First-principles data

SCAN predicts that rock-salt NbC (Fm-3m) has a unit cell volume of 91.12 Å³, a number of atoms in the cell of 8 and a volume per atom of 11.39 Å³.
r²SCAN+rVV10 predicts that dilithium carbonate (Li2CO3) (Imm2) has a volume of the conventional unit cell of 115.1 Å³ and a number of formula units Z of 2.
mBEEF predicts that FeMoB2 (Amm2) has a volume of the conventional unit cell of 73.82 Å³, a number of atoms in the cell of 8 and a volume per atom of 9.228 Å³.
r2SCAN predicts that NiCu6Ge (P-6m2) has a cell volume V (8 atoms) of 93.80 Å³.
optB86b-vdW gives In3Te4 (R-3m) a unit cell volume (hexagonal axes, 21 atoms) of 747.8 Å³.
HSE06 predicts that Li2RaGeSe4 (I-42m) has a unit cell volume (16 atoms) of 427.9 Å³ and a volume per atom of 26.75 Å³.
r2SCAN predicts that Co3Si (I4/mcm) (remark: doubtful) has a unit-cell volume (Z = 4) of 168.0 Å³.
PBEsol predicts that YGa3 (Pm-3m) has a unit-cell volume of 74.52 Å³ and a number of formula units Z of 1.
r2SCAN gives Cr2Fe5 (I4/mmm) a cell volume of 169.1 Å³ and a number of formula units Z of 2.
PBE gives nickel monoxide (NiO) (P42/mnm) a conventional cell volume (Z = 4) of 95.39 Å³.
PBE+D4 predicts that rhombohedral bismuth triselenide (R-3m) has a unit-cell volume (hexagonal axes) of 422.2 Å³, a number of atoms in the cell of 15 and a volume per atom of 28.14 Å³.
PBE gives MoNb2N3 (P-62m) a unit cell volume (Z = 2) of 126.0 Å³.
PBEsol predicts that Ba3Ca2SnS6 (C2) has a unit cell volume (24 atoms) of 659.4 Å³.
PBEsol+D3(BJ) predicts that Cs3RbAg2P2 (Pm) has a unit-cell volume of 241.8 Å³ and a number of formula units Z of 1.
r²SCAN+D4 gives Bi7ZrGe8Te20 (P3m1) a unit cell volume of 1125 Å³ and a number of formula units Z of 1.
r2SCAN gives GdFeSi (P4/nmm) a conventional cell volume of 110.7 Å³ and a number of formula units Z of 2.
PBE gives K4BaAs2 (P-4m2) a volume of the unit cell of 251.2 Å³ and a number of formula units Z of 1.
PET-OMat-S (machine-learned potential) gives Ti3Mo3Al2C4 (P3m1) a volume of the conventional unit cell of 150.3 Å³, a number of atoms in the cell of 12 and a volume per atom of 12.52 Å³.
PET-OMat-S+D3(BJ) (machine-learned potential) gives Ga3PAs2 (P63mc) a cell volume V (Z = 2) of 264.0 Å³.
SevenNet-l3i5 (machine-learned potential) gives Ag2YInS4 (I-4) a volume of the conventional unit cell of 424.4 Å³ and a number of atoms in the cell of 16.
PBEsol gives Cd4SnSe5 (I4/mmm) a unit cell volume (20 atoms) of 460.1 Å³ and a volume per atom of 23.01 Å³.
r2SCAN predicts that Cu2PtSn (Pmmn) has a unit cell volume of 118.7 Å³ and a number of atoms in the cell of 8.
r2SCAN predicts that OsSbTe (P21/c) has a unit cell volume (12 atoms) of 269.7 Å³.
PET-OMat-S (machine-learned potential) gives CaNi2Pd2In6 (Amm2) a cell volume V (Z = 2) of 447.2 Å³.
r2SCAN gives CsLuTe2 (R-3m) a unit cell volume (hexagonal axes) of 460.3 Å³ and a number of atoms in the cell of 12.
r2SCAN predicts that Zn4Be3S6Se (R3m) has a cell volume (hexagonal axes) of 746.9 Å³, a number of formula units Z of 3 and a volume per atom of 17.78 Å³.
r²SCAN+rVV10 predicts that La2C6Sb (R-3m) has a unit-cell volume (hexagonal axes, Z = 3) of 429.3 Å³.
r2SCAN gives ScRhTe (P63mc) a conventional cell volume of 615.6 Å³ and a number of atoms in the cell of 30.
rVV10 predicts that lead monoxide (PbO) (P4/nmm) has a cell volume of 83.13 Å³ and a number of atoms in the cell of 4.
r2SCAN predicts that Pb3O4 (P42/mbc) has a unit cell volume of 525.3 Å³ and a number of formula units Z of 4.
CHGNet 0.3.0 (machine-learned potential) gives Cd2PI (R3m) a unit-cell volume (hexagonal axes, 12 atoms) of 414.5 Å³.
LDA predicts that Mn (R-3m) has a volume of the unit cell (hexagonal axes) of 90.50 Å³ and a number of atoms in the cell of 9.